crystal; space group; method; result
Au2SbSe3; #8; r2SCAN+rVV10; "cell volume 589.2 Å³; number of atoms in the cell 24"
antimonselite (antimony selenide); -; r2SCAN+rVV10; "cell volume 596.4 Å³; number of formula units Z 4; volume per atom 29.82 Å³"